Computed values

| Compound | Space group | Case | Method | Remark | Result |
|---|---|---|---|---|---|
| K3CeSb2Te6 | C2/m, No. 12 | - | r2SCAN+rVV10 | - | on-site magnetic moment m_Ce 1.05 μB |
| θ-alumina | C2/m, No. 12 | point defect Mg_Al, 4i position, fractional coordinates 0.34, 0, 0.18 | HSE06 | further charges may be stable | ZPL (e⁻ capture at q = 0) 5.98 eV; relaxation energy for electron capture in charge state 0 1.29 eV; average phonon energy for electron capture in charge state 0 76 meV; lower limit of the Huang-Rhys parameter for electron capture at q = 0 16.9; classical CC-diagram barrier to nonradiative electron trapping by a defect of charge 0 4.29 eV; PL peak position for radiative electron capture by the 0 charge state 4.69 eV |
| lanthanum calcium oxyborate | Cm, No. 8 | point defect N_O, 4b site (0.32, 0.27, 0.95) | HSE06 | - | (0/+) thermodynamic transition level above the valence band edge 0.87 eV; (0/+) thermodynamic transition level below the conduction band edge 5.19 eV; (-/0) thermodynamic transition level above the valence band edge 2.56 eV; (-/0) thermodynamic transition level below the conduction band edge 3.50 eV |
| BiTa7O19 | P-6c2, No. 188 | point defect Vac_O, 4h position, fractional coordinates 1/3, 2/3, 0.17 | HSE06 | further charges may be stable | (+/2+) thermodynamic transition level above the valence band edge 3.25 eV; (+/2+) thermodynamic transition level below the conduction band edge 1.17 eV; (0/+) thermodynamic transition level above the valence band edge 3.34 eV; (0/+) thermodynamic transition level below the conduction band edge 1.08 eV |
| Li2V3SbO8 | R-3m, No. 166 | - | r2SCAN+U | - | effective mass of electrons in the (001) plane 30 m0 |
| FrPbBi | Imm2, No. 44 | - | r2SCAN+rVV10 | - | Bader partial charge averaged over Fr sites 0.68 e; Bader partial charge averaged over Pb sites -0.20 e; Bader partial charge averaged over Bi sites -0.49 e |
| C11H11AgN2O3S | P-1, No. 2 | - | r2SCAN+rVV10 | - | energy above the convex hull 245 meV atom⁻¹; atomisation energy per atom 4.84 eV per atom; calculated density 2.12 g/cm3 |
| L12 TaIr3 | Pm-3m | at 2 GPa | rSCAN | - | density of electronic states g(E) within roughly 0.2 eV on either side of the Fermi level 0.314 states/eV per atom; average band velocity magnitude at EF 6.673 10⁵ m/s |
| K2PtP2 | Cmcm, No. 63 | - | HSE06 | - | volume per atom 27.0 Å³/atom |
| CaNi2SiP | I4mm, No. 107 | - | the RPA on formation and cohesion (on r2SCAN's orbitals) | - | ΔEf^RPA -0.70 eV per atom; E_coh (RPA) 4.28 eV per atom |
| LiYAuGa | F-43m | - | r2SCAN | - | calculated density 7.680 g/cm3; mean nearest-neighbor separation 2.942 Å; a-axis lattice constant 6.794 Å; Li-site bond length averaged over the 8 nearest neighbours 2.942 Å |
| Gd3Ni8Al | P63/mmc | - | r2SCAN | - | E_f -0.35 eV per atom |
| BaPt2Ga | Pmmn, No. 59 | - | r2SCAN | - | Bader partial charge averaged over Ba sites 1.33 e; Bader partial charge averaged over Pt sites -0.94 e; Bader partial charge averaged over Ga sites 0.55 e |
| Sr2MnTiO6 | Fm-3m, No. 225 | calculated at 600 K | r2SCAN+U | - | third-order anharmonic force in classically sampled thermal configurations as a percent of the harmonic force 20; four-phonon share of heat-carrying phonon scattering in per cent 20; percentage of κ_lat carried by phonon coherences 19 |
| DyRuAsO | P4/nmm, No. 129 | - | r2SCAN | - | R at λ = 450 nm 41 %; R at λ = 550 nm 48 %; R at λ = 633 nm 44 %; R at λ = 650 nm 43 % |
| P3221 SiO2(10-10) on Pnma SrCO3(101) | - | - | r2SCAN+rVV10 | - | work per unit area to separate the interface into two free surfaces 1.85 J/m^2; d_min (film–substrate) 1.70 Å; interface dipole potential step ΔV 3.54 eV |
| WNi9Al2 | P4/mmm, No. 123 | - | r2SCAN | - | imaginary part of the interband dielectric function at 0.5 eV 42; imaginary part of the interband dielectric function at 0.75 eV 51; imaginary part of the interband dielectric function at 1 eV 56; imaginary part of the interband dielectric function at 1.25 eV 69; imaginary part of the interband dielectric function at 1.5 eV 50; imaginary part of the interband dielectric function at 2 eV 32 |
| beryllium diphosphide | P21/c, No. 14 | carriers: electrons | PBEsol, with HSE06's band energies | - | electron weighted mobility μw (mobility × DOS mass^(3/2)) 520 cm2/V·s; momentum relaxation time τm of electrons 120 fs; magnitude of the thermoelectric power α for electron doping of 10¹⁸ cm⁻³ within that model 440 uV/K; m*_DOS (electrons, HSE06 bands) 1.15 m0 |
| CsAgThSe3 | Cmcm, No. 63 | - | r2SCAN+rVV10 | - | Cs-site Vzz 4.78 ×10²¹ V/m²; asymmetry parameter η of the Cs EFG tensor 0.15; magnitude of e²qQ/h at the Cs site 0.396 MHz; highest NQR transition frequency for Cs 0.085 MHz; Ag-site Vzz -2.63 ×10²¹ V/m²; asymmetry parameter η of the Ag EFG tensor 0.35 |
| La4Pt3Au5 | Pm | - | r2SCAN | - | density of electronic states at εF 0.44 per eV per atom |
| cubic titanium trialuminide | - | point defect Cu_Ti, sublattice concentration 1/8 | LDA | doubtful: it includes the strain energy of another functional's geometry | energy of substitution 1.65 eV |
| Tb2OsB6 | Pbam | - | r2SCAN | - | density of electronic states at εF 0.069 per eV per atom |
| CrV(P2O7)2 | P1 | - | r2SCAN+U | - | density of states effective mass for electrons 5.4 m0; effective density of states in the conduction band at room temperature 3.1e+20 per cm³; energy separation to the next conduction band of the same spin 0.14 eV; separation between Ec↑ and Ec↓ 0.11 eV; effective mass (holes) 4.2 m0; valence-band density-of-states effective mass 3.4 m0 |
| RuCo2NiRh2Al6 | Pmm2, No. 25 | - | PBEsol | - | E_f -0.79 eV per atom |
| CrFe2Al | P4/mmm | W substituting for Cr, 1 in 8 | MACE-MPA-0 (machine-learned potential) | - | energy of substitution 0.04 eV |
| SrMgAgSn2 | I-4m2, No. 119 | - | r2SCAN | - | ρλ along the worst axis 34.7 ×10⁻¹⁶ Ω m² |
| ZrScRh10 | C2/m, No. 12 | uniaxially strained by -2.25% along [100], zero transverse strain | PBEsol | - | softest optical mode frequency at q = 0 (negative if unstable) 97.14 cm-1 |
| Ca5Zn4In | P4/mmm, No. 123 | - | r2SCAN | - | E_f -0.30 eV per atom |
| Ca4SiN4 | P21/c, No. 14 | point defect P_Si, in the growth regime where the defect forms most readily | r2SCAN with HSE06 band edges | - | formation energy (charge +1, Fermi level at VBM) -1.93 eV |
| La4Bi2Te | I-42d | - | r2SCAN+rVV10 | - | imaginary part of the interband dielectric function at 3 eV 9.5; imaginary part of the interband dielectric function at 5 eV 9.8 |
| Rb2SnF8 | C2/m, No. 12 | - | r2SCAN + spin-orbit coupling | - | SOC-induced valence-band spin splitting 0.00 meV; valence-band spin-splitting coefficient α 0.00 eV Å; spin splitting ΔCB 0.00 meV; conduction-band spin-splitting coefficient α 0.00 eV Å |
| In2Ga3NSb4 | R3m, No. 160 | - | MACE-MPA-0 (machine-learned potential) | - | volume per atom 29.0 Å³/atom |